crystal; symmetry; case; method; remark; result
ZnAl2Te4; I-4; Te vacancy; r²SCAN+rVV10 with HSE06 band edges; further charges may be stable; "zero phonon line (hole capture at charge -2) 1.59 eV; relaxation energy (hole capture at charge -2) 0.38 eV; mean phonon energy (hole capture at charge -2) 24 meV; classical barrier to nonradiative capture (hole capture at charge -2) 0.95 eV; emission peak if radiative (hole capture at charge -2) 1.21 eV; emission width at 300 K (hole capture at charge -2) 0.34 eV"
C16H19OP; Pc; -; r²SCAN+rVV10; -; "mean Bader charge (C) -0.16 e; mean Bader charge (H) 0.04 e; mean Bader charge (P) 3.20 e; mean Bader charge (O) -1.52 e"
Sc4GaSeS2; No. 10; -; HSE06; -; volume 19.1 Å³/atom
Fe7Co3; No. 156; -; MEAM (force field); -; volume 11.6 Å³/atom